Simulation summary

We ran r²SCAN on RhSbO₄ (#30) and found that its main component Vzz of the EFG tensor at Rh is 5.21 ×10²¹ V/m², its η of the EFG at Rh is 0.00, its main component Vzz of the EFG tensor at Sb is -9.21 ×10²¹ V/m², its η of the EFG at Sb is 0.26, its size of the Sb NMR quadrupolar coupling CQ is 121 MHz and its highest nuclear quadrupole resonance frequency of antimony is 35.8 MHz.
When GaScCa₂S₅ (#36) is calculated with r²SCAN, the main component Vzz of the EFG tensor at Sc is 0.61 ×10²¹ V/m², the η of the EFG at Sc is 0.09, the size of the Sc NMR quadrupolar coupling CQ is 3.23 MHz, the highest nuclear quadrupole resonance frequency of scandium is 0.692 MHz, the main component Vzz of the EFG tensor at Ga is -5.15 ×10²¹ V/m² and the η of the EFG at Ga is 0.81.
When Cu₂NaKSe₂ (#164) is calculated with r²SCAN, the main component Vzz of the EFG tensor at K is -1.62 ×10²¹ V/m², the η of the EFG at K is 0.00, the size of the K NMR quadrupolar coupling CQ is 2.36 MHz, the highest nuclear quadrupole resonance frequency of potassium is 1.18 MHz, the main component Vzz of the EFG tensor at Na is -0.147 ×10²¹ V/m² and the η of the EFG at Na is 0.00.
We ran r²SCAN on CsTe₂O₆ (#227) and found that its main component Vzz of the EFG tensor at Cs is 0.00 ×10²¹ V/m², its main component Vzz of the EFG tensor at Te is -6.85 ×10²¹ V/m², its η of the EFG at Te is 0.00, its main component Vzz of the EFG tensor at O is 15.9 ×10²¹ V/m², its η of the EFG at O is 0.30 and its size of the O NMR quadrupolar coupling CQ is 9.86 MHz.
When PdAu5Zn8 (I-4) is calculated with r²SCAN, the main component Vzz of the EFG tensor at Pd is -0.18 ×10²¹ V/m², the η of the EFG at Pd is 0.00, the size of the Pd NMR quadrupolar coupling CQ is 2.82 MHz and the highest nuclear quadrupole resonance frequency of palladium is 0.845 MHz.
When Fe2GaO4 (C2/c) is calculated with r²SCAN+U, the main component Vzz of the EFG tensor at Ga is 1.08 ×10²¹ V/m², the η of the EFG at Ga is 0.77, the size of the Ga NMR quadrupolar coupling CQ is 4.45 MHz and the highest nuclear quadrupole resonance frequency of gallium is 2.44 MHz.
We ran r²SCAN+U+rVV10 on MnOF₃ (#15) and found that its main component Vzz of the EFG tensor at O is 14.4 ×10²¹ V/m², its η of the EFG at O is 0.04, its size of the O NMR quadrupolar coupling CQ is 8.90 MHz and its highest nuclear quadrupole resonance frequency of oxygen is 2.67 MHz.
We ran r²SCAN on BaCdGaF7 (C2/c) and found that its main component Vzz of the EFG tensor at Ba is 5.44 ×10²¹ V/m², its η of the EFG at Ba is 0.33, its size of the Ba NMR quadrupolar coupling CQ is 31.1 MHz, its highest nuclear quadrupole resonance frequency of barium is 15.8 MHz, its main component Vzz of the EFG tensor at Ga is -2.20 ×10²¹ V/m² and its η of the EFG at Ga is 0.82.
When Zn₄Au₃CuLa₂ (#115) is calculated with r²SCAN, the main component Vzz of the EFG tensor at La is 3.64 ×10²¹ V/m², the η of the EFG at La is 0.13, the size of the La NMR quadrupolar coupling CQ is 18.1 MHz, the highest nuclear quadrupole resonance frequency of lanthanum is 3.88 MHz, the main component Vzz of the EFG tensor at Cu is 1.76 ×10²¹ V/m² and the η of the EFG at Cu is 0.00.
We ran r²SCAN+rVV10 on Tl2TcCl4F2 (C2/m) and found that its main component Vzz of the EFG tensor at Cl is 13.2 ×10²¹ V/m², its η of the EFG at Cl is 0.26, its size of the Cl NMR quadrupolar coupling CQ is 26.2 MHz, its highest nuclear quadrupole resonance frequency of chlorine is 13.2 MHz, its main component Vzz of the EFG tensor at F is 11.5 ×10²¹ V/m² and its η of the EFG at F is 0.14.
We ran r²SCAN on La2Rh4AuSb3 (P-4m2) and found that its main component Vzz of the EFG tensor at La is 3.21 ×10²¹ V/m², its η of the EFG at La is 0.28, its size of the La NMR quadrupolar coupling CQ is 16.0 MHz and its highest nuclear quadrupole resonance frequency of lanthanum is 3.40 MHz.
When Ba2Ni2Ga (R-3m) is calculated with r²SCAN+rVV10, the main component Vzz of the EFG tensor at Ba is -5.20 ×10²¹ V/m², the η of the EFG at Ba is 0.00, the size of the Ba NMR quadrupolar coupling CQ is 29.6 MHz, the highest nuclear quadrupole resonance frequency of barium is 14.8 MHz, the main component Vzz of the EFG tensor at Ni is 4.33 ×10²¹ V/m² and the η of the EFG at Ni is 0.00.
We ran r²SCAN on YAlSi (Cmcm) and found that its main component Vzz of the EFG tensor at Si is -2.18 ×10²¹ V/m² and its η of the EFG at Si is 0.88.
We ran r²SCAN on In₂VTi (#123) and found that its main component Vzz of the EFG tensor at Ti is 2.60 ×10²¹ V/m², its η of the EFG at Ti is 0.00, its size of the Ti NMR quadrupolar coupling CQ is 15.5 MHz, its highest nuclear quadrupole resonance frequency of titanium is 3.32 MHz, its main component Vzz of the EFG tensor at V is -0.91 ×10²¹ V/m² and its η of the EFG at V is 0.00.
We ran r²SCAN on CaFeCoB2 (I-4m2) and found that its main component Vzz of the EFG tensor at Ca is -4.14 ×10²¹ V/m², its η of the EFG at Ca is 0.07, its size of the Ca NMR quadrupolar coupling CQ is 4.08 MHz, its highest nuclear quadrupole resonance frequency of calcium is 0.874 MHz, its main component Vzz of the EFG tensor at Fe is 7.54 ×10²¹ V/m² and its η of the EFG at Fe is 0.32.
We ran r²SCAN+U on CoLa₂CaO₆ (#14) and found that its main component Vzz of the EFG tensor at Ca is -0.40 ×10²¹ V/m², its η of the EFG at Ca is 0.79, its size of the Ca NMR quadrupolar coupling CQ is 0.390 MHz, its highest nuclear quadrupole resonance frequency of calcium is 0.078 MHz, its main component Vzz of the EFG tensor at La is -11.8 ×10²¹ V/m² and its η of the EFG at La is 0.17.